DFT results

Calculations on C12H11N3 (P2_1) with r²SCAN+rVV10 yield a heat of formation of 0.05 eV atom⁻¹. Calculations on CaO3Se (Pnma) with Boltzmann equation in r²SCAN yield a ratio of coherence conductivity κ_c to total lattice thermal conductivity κ_L at 300 K (BTE with the r2SCAN functional) of 6.82 %, an anisotropy factor κ_lat(max)/κ_lat(min) at T = 300 K from the BTE with the r2SCAN meta-GGA of 1.16, a smallest principal value of the lattice thermal conductivity tensor at 300 K from the Boltzmann transport equation with r²SCAN of 4.50 W m⁻¹ K⁻¹, a r2SCAN Boltzmann-equation mean phonon linewidth relative to frequency at 300 K of 2.12 % and a mean phonon thermal conductivity at 300 K calculated with the r2SCAN functional of 4.91 W m⁻¹ K⁻¹. With r2SCAN, we obtain for an AlInMg(100) slab (P4/nmm) (6.2 Å film) (remark: doubtful) a work function of 3.92 eV. Calculations on S3Se3Sn2Zr (P3m1) (at 2 GPa) with BEEF-vdW yield a computed E_g (direct) of 0.929 eV. Calculations on a ScSe6TlZr2(0001) slab (P-31m) with r2SCAN yield a VBM depth below vacuum of 4.86 eV. Calculations on AgAuMg4 (C2/m) with r2SCAN yield an imaginary part of the dielectric constant due to interband transitions at 3 eV of 5.9 and an imaginary part of the dielectric constant due to interband transitions at 5 eV of 1.7. Calculations on Br4HfI2Rb2 (C2/m) with PBEsol yield a cell volume per atom of 36.4 Å3/atom. Calculations on B2CoFe (Amm2) with HSE06 (remark: doubtful) yield a lowest zone-center optical phonon frequency (negative if imaginary) of 208.0 cm⁻¹. Calculations on the (21-30) surface of Y4GeN3 (P63/mmc) (ending in Ge (out of Y2GeN2) over 2 Y (out of Y4N2), 2 N (out of Y2GeN2), Y2Ge (out of Y2GeN2), Y2N2 (out of Y4N2), Y2N2 (out of Y2GeN2) and Y2GeN2) with r2SCAN yield a surface energy of 1.47 J/m2. Calculations on SeTeW (P-3m1) with r²SCAN+rVV10 yield an upper limit of the phonon spectrum of 298 cm⁻¹, an average phonon frequency of 166 cm⁻¹, a Debye characteristic temperature from the first moment of the phonon spectrum of 318 K, a widest phononic band gap of 0 cm⁻¹, a zero-point energy of 30.8 meV/atom and a c_V(298 K) of 0.181 kJ/(kg K). With r²SCAN+rVV10 with HSE06 band edges, we obtain for Ni on Sn's site in K3Na2SnP3 (Cmce) an E_ZPL (hole capture, initial charge -1) of 0.95 eV, a Franck–Condon relaxation energy on hole trapping by the -1 charge state of 0.29 eV, an average phonon energy for hole capture in charge state -1 of 24 meV, a lower limit of the Huang-Rhys parameter for hole capture at q = -1 of 11.8, a classical barrier height E_b for nonradiative h⁺ capture at q = -1 of 0.38 eV and an emission peak energy for radiative hole capture in charge state -1 of 0.66 eV. Calculations on Mg14NbSb (Amm2) with r2SCAN yield a Bader volume averaged over Mg sites of 16.8 Å³, a Bader volume averaged over Nb sites of 61.6 Å³ and a Bader volume averaged over Sb sites of 44.9 Å³. Calculations on a BiMgSbSr2(130) slab (Cmc2_1) (terminated by Sr over Mg, from the bulk band edges) with HSE06 yield a surface electron affinity χ of 2.07 eV. Calculations on Br9Cs3La2 (R-3c) with r²SCAN+rVV10 yield a La NQCC (absolute value) of 29.8 MHz and a highest nuclear quadrupole resonance frequency of lanthanum of 6.39 MHz. With r2SCAN, we obtain for MgCu6Ge2 (P4/mmm) a Cu-3d N(E_F) per eV per Cu atom of 0.10, a Ge-4s N(E_F) per eV per Ge atom of 0.063 and a Ge-4p N(E_F) per eV per Ge atom of 0.43. Calculations on holes in SrSb2 (P21/m) with r²SCAN + SOC (remark: The undoped crystal's own electrons and holes change the coefficient by 10 μV/K or more up to 10¹⁹ per cm³ at 300 K, up to 10²⁰ at 600 K and up to 10²⁰ at 900 K, and the second set's often at heavier doping and lower temperature too. Those values, of which some even have their sign reversed, hang on the gap, and on giving electrons and holes the same relaxation time. r2SCAN usually makes a gap too narrow. HSE06 gives these bands a gap of 0.07 eV) yield a maximum power factor per unit relaxation time (PF/τ) at 300 K of 8.4 ×10¹⁰ W/(m K² s), a maximum power factor per unit relaxation time (PF/τ) at 600 K of 20 ×10¹⁰ W/(m K² s) and a maximum power factor per unit relaxation time (PF/τ) at 900 K of 24 ×10¹⁰ W/(m K² s).